* rhombohedral Bi₆WO₁₂ in R3̄, no. 148, temperature: 300: derived from AMSET without the carriers' screening of phonons (r2SCAN's bands fitted to HSE06's, with spin-orbit coupling), and from the phonons' Boltzmann equation (r2SCAN+rVV10) ZT_max (n-type, T = 900 K, κph scaled from 300 K) 0.22